Computed values

Formula, Space group, Functional, Result
Hf2TiZrN4, I-4m2, PBE, unit cell volume 181.7 Å³; number of atoms in the cell 16
Sr4HfTiO8, Cmmm, PBEsol, unit cell volume (28 atoms) 396.9 Å³